Formula, Space group, Case, Theory, Mobility of electrons at 900 K by AMSET [cm²/(V s)], Mobility of electrons at 900 K by AMSET along the second-best axis [cm²/(V s)], Share of polar phonons in the pure crystal's scattering of electrons at 900 K [%], Rate at which polar phonons scatter electrons in the pure crystal at 900 K [per ps], Mobility with 10¹⁹ electrons per cm³ at 900 K by AMSET [cm²/(V s)], Conductivity with 10¹⁹ electrons per cm³ at 900 K by AMSET [S/cm]
AgCuSc2Te4, R3m, "temperature: 900, bands: hse06, carriers: electrons, doping: 19", "AMSET without the carriers' screening of phonons (r²SCAN's bands fitted to HSE06's, with spin-orbit coupling)", 12, 15, 93, 179.3, 11, 19